Calculated properties

Calculations on orthorhombic Al4CuNi2Co (space group #47) with r²SCAN yield a cell volume (Z = 1) of 95.15 Å³.